Calculated properties

crystal & space group & method & result \\
\hline
MnPd$_{3}$Al$_{2}$ & P4/mmm & r²SCAN & avg. Bader charge (Mn) 0.80 e; avg. Bader charge (Pd) -1.52 e; avg. Bader charge (Al) 1.87 e \\
Pt$_{14}$WV & P4/mmm & r²SCAN & avg. Bader charge (V) 1.44 e; avg. Bader charge (W) 1.48 e; avg. Bader charge (Pt) -0.21 e \\
C$_{19}$H$_{20}$INO$_{3}$ & P1 & r²SCAN+rVV10 & avg. Bader charge (C) 0.13 e; avg. Bader charge (H) 0.15 e; avg. Bader charge (O) -1.20 e; avg. Bader charge (N) -1.29 e; avg. Bader charge (I) -0.72 e \\
C$_{22}$H$_{26}$N$_{4}$O$_{4}$ & P$\bar{1}$ & r²SCAN+rVV10 & avg. Bader charge (C) 0.35 e; avg. Bader charge (H) 0.10 e; avg. Bader charge (O) -1.25 e; avg. Bader charge (N) -1.32 e \\
Y$_{3}$Se$_{4}$ & C2/m & r²SCAN+rVV10 & avg. Bader charge (Y) 1.86 e; avg. Bader charge (Se) -1.39 e \\
Mg$_{4}$AgIn$_{5}$ & P4/mmm & r²SCAN & avg. Bader charge (Mg) 1.42 e; avg. Bader charge (Ag) -0.26 e; avg. Bader charge (In) -1.08 e \\
Cs4Pr6OsI13 & C2/m & r²SCAN+rVV10 & avg. Bader charge (Cs) 0.84 e; avg. Bader charge (Pr) 1.55 e; avg. Bader charge (Os) -2.83 e; avg. Bader charge (I) -0.75 e \\
TiAl & Pnma & r²SCAN & avg. Bader charge (Ti) 0.82 e; avg. Bader charge (Al) -0.82 e \\
Ba$_{4}$Cr$_{2}$NbS$_{9}$ & P321 & r²SCAN & avg. Bader charge (Ba) 1.50 e; avg. Bader charge (Cr) 1.39 e; avg. Bader charge (Nb) 1.84 e; avg. Bader charge (S) -1.18 e \\
KLiO & Cmce & r²SCAN & avg. Bader charge (K) 0.77 e; avg. Bader charge (Li) 0.86 e; avg. Bader charge (O) -1.63 e \\
KGe & I4$_{1}$/acd & r²SCAN & avg. Bader charge (K) 0.75 e; avg. Bader charge (Ge) -0.75 e \\
HfZrSbP & P63mc & r²SCAN & avg. Bader charge (Hf) 1.64 e; avg. Bader charge (Zr) 1.57 e; avg. Bader charge (Sb) -1.28 e; avg. Bader charge (P) -1.93 e \\
Ag$_{4}$Au$_{7}$Al & P$\bar{3}$m1 & r²SCAN & avg. Bader charge (Ag) 0.16 e; avg. Bader charge (Au) -0.35 e; avg. Bader charge (Al) 1.80 e \\
Y$_{2}$Pt$_{3}$ZnGa$_{4}$ & P$\bar{4}$m2 & r²SCAN & avg. Bader charge (Y) 1.82 e; avg. Bader charge (Pt) -1.59 e; avg. Bader charge (Zn) 0.05 e; avg. Bader charge (Ga) 0.27 e \\
Cu$_{2}$HfTe$_{3}$ & P2$_{1}$/m & r²SCAN+rVV10 & avg. Bader charge (Cu) 0.03 e; avg. Bader charge (Hf) 1.74 e; avg. Bader charge (Te) -0.60 e \\
Nb$_{5}$Ga$_{2}$As & I4/mcm & r²SCAN & avg. Bader charge (Nb) 0.68 e; avg. Bader charge (Ga) -0.99 e; avg. Bader charge (As) -1.43 e \\
TiRhZn$_{2}$ & P2$_{1}$/m & r²SCAN & avg. Bader charge (Ti) 1.43 e; avg. Bader charge (Rh) -1.21 e; avg. Bader charge (Zn) -0.11 e \\
Ba$_{6}$Ge$_{2}$NF & P2$_{1}$/c & r²SCAN+rVV10 & avg. Bader charge (Ba) 1.17 e; avg. Bader charge (Ge) -2.15 e; avg. Bader charge (N) -1.85 e; avg. Bader charge (F) -0.90 e \\
Mg$_{4}$RhSn$_{2}$ & Cmmm & r²SCAN & avg. Bader charge (Mg) 1.48 e; avg. Bader charge (Rh) -2.21 e; avg. Bader charge (Sn) -1.86 e \\
La$_{2}$Ni$_{3}$P & Fmmm & r²SCAN & avg. Bader charge (La) 1.48 e; avg. Bader charge (Ni) -0.61 e; avg. Bader charge (P) -1.14 e \\
K2TlAsF6 & P1 & r²SCAN & avg. Bader charge (K) 0.90 e; avg. Bader charge (Tl) 0.82 e; avg. Bader charge (As) 2.03 e; avg. Bader charge (F) -0.77 e \\
Co$_{6}$NiRh & P$\bar{6}$m2 & r²SCAN & avg. Bader charge (Co) 0.12 e; avg. Bader charge (Ni) -0.17 e; avg. Bader charge (Rh) -0.57 e \\
V3C2 & Cmcm & r²SCAN & avg. Bader charge (V) 1.20 e; avg. Bader charge (C) -1.80 e \\
KHICl & Pm & r²SCAN+rVV10 & avg. Bader charge (K) 0.85 e; avg. Bader charge (H) 0.35 e; avg. Bader charge (I) -0.72 e; avg. Bader charge (Cl) -0.48 e \\